Simulation summary

| Compound | Symmetry | Case | Functional | Result |
|---|---|---|---|---|
| Cu2MoSe4 | I-42m | at 600 K | r2SCAN+rVV10 | lattice contribution to the thermal conductivity along a within one grain of size 100 nm 2.4 W/m-K; phonon thermal conductivity in the b direction inside one 100 nm grain 2.4 W/m-K; phonon thermal conductivity in the c direction inside one 100 nm grain 0.44 W/m-K |
| NaYO2 | C2/c | at 300 K | DFT (r2SCAN) | lattice contribution to the thermal conductivity along a within one grain of size 100 nm 3.8 W/m-K; phonon thermal conductivity in the b direction inside one 100 nm grain 3.7 W/m-K; phonon thermal conductivity in the c direction inside one 100 nm grain 4.5 W/m-K |
| NbO$_8$ScSi$_2$ | I$\bar{4}$m2 | at 300 K | DFT (r2SCAN) | lattice contribution to the thermal conductivity along a within one grain of size 100 nm 9.7 W/m-K; phonon thermal conductivity in the b direction inside one 100 nm grain 9.7 W/m-K; phonon thermal conductivity in the c direction inside one 100 nm grain 12 W/m-K |
| BaF$_{11}$LiZr$_2$ | I4/m | at 300 K | DFT (r2SCAN) | lattice contribution to the thermal conductivity along a within one grain of size 100 nm 2.0 W/m-K; phonon thermal conductivity in the b direction inside one 100 nm grain 2.0 W/m-K; phonon thermal conductivity in the c direction inside one 100 nm grain 1.2 W/m-K |
| In$_3$S$_8$TiY$_3$ | R$\bar{3}$m | at 300 K | r2SCAN+rVV10 | lattice contribution to the thermal conductivity along a within one grain of size 100 nm 0.91 W/m-K; phonon thermal conductivity in the b direction inside one 100 nm grain 0.91 W/m-K; phonon thermal conductivity in the c direction inside one 100 nm grain 0.36 W/m-K |
| CaGa4O7 | C2/c | at 300 K | DFT (r2SCAN) | lattice contribution to the thermal conductivity along a within one grain of size 100 nm 4.1 W/m-K; phonon thermal conductivity in the b direction inside one 100 nm grain 3.7 W/m-K; phonon thermal conductivity in the c direction inside one 100 nm grain 6.7 W/m-K |
| MgFeP4O12 | C2/c | at 600 K | r2SCAN+U | phonon thermal conductivity in the c direction inside one 100 nm grain 1.3 W/m-K |
| BeP$_2$Si | I$\bar{4}$2d | at 300 K | DFT (r2SCAN) | lattice contribution to the thermal conductivity along a within one grain of size 100 nm 32 W/m-K; phonon thermal conductivity in the b direction inside one 100 nm grain 32 W/m-K; phonon thermal conductivity in the c direction inside one 100 nm grain 29 W/m-K |
| aluminum antimonate | Cmmm | at 300 K | DFT (r2SCAN) | lattice contribution to the thermal conductivity along a within one grain of size 100 nm 21 W/m-K; phonon thermal conductivity in the b direction inside one 100 nm grain 15 W/m-K; phonon thermal conductivity in the c direction inside one 100 nm grain 34 W/m-K |
| CuO$_5$Ti$_2$ | C2/c | at 600 K | DFT (r2SCAN) | lattice contribution to the thermal conductivity along a within one grain of size 100 nm 2.7 W/m-K; phonon thermal conductivity in the b direction inside one 100 nm grain 2.8 W/m-K; phonon thermal conductivity in the c direction inside one 100 nm grain 3.6 W/m-K |
| FeO$_6$ScSr$_3$ | R$\bar{3}$c | at 600 K | r2SCAN+U | lattice contribution to the thermal conductivity along a within one grain of size 100 nm 2.0 W/m-K; phonon thermal conductivity in the b direction inside one 100 nm grain 2.0 W/m-K; phonon thermal conductivity in the c direction inside one 100 nm grain 4.7 W/m-K |
| AsClCu$_2$O$_4$ | P2$_1$/m | at 300 K | DFT (r2SCAN) | lattice contribution to the thermal conductivity along a within one grain of size 100 nm 1.6 W/m-K; phonon thermal conductivity in the b direction inside one 100 nm grain 2.4 W/m-K; phonon thermal conductivity in the c direction inside one 100 nm grain 3.0 W/m-K |
| tantalum trisulfide | P2$_1$/m | at 600 K | r2SCAN+rVV10 | lattice contribution to the thermal conductivity along a within one grain of size 100 nm 0.89 W/m-K; phonon thermal conductivity in the b direction inside one 100 nm grain 3.8 W/m-K; phonon thermal conductivity in the c direction inside one 100 nm grain 0.93 W/m-K |
| Cu$_2$GeSe$_4$Sr | Ama2 | at 300 K | DFT (r2SCAN) | lattice contribution to the thermal conductivity along a within one grain of size 100 nm 1.1 W/m-K; phonon thermal conductivity in the b direction inside one 100 nm grain 0.77 W/m-K; phonon thermal conductivity in the c direction inside one 100 nm grain 0.99 W/m-K |
| Cu$_2$HfSeTe$_2$ | C2/m | at 300 K | DFT (r2SCAN) | lattice contribution to the thermal conductivity along a within one grain of size 100 nm 1.1 W/m-K; phonon thermal conductivity in the b direction inside one 100 nm grain 2.4 W/m-K; phonon thermal conductivity in the c direction inside one 100 nm grain 0.85 W/m-K |
| orthorhombic perovskite sodium antimonate | - | at 300 K | DFT (r2SCAN) | lattice contribution to the thermal conductivity along a within one grain of size 100 nm 5.9 W/m-K; phonon thermal conductivity in the b direction inside one 100 nm grain 6.0 W/m-K; phonon thermal conductivity in the c direction inside one 100 nm grain 6.3 W/m-K |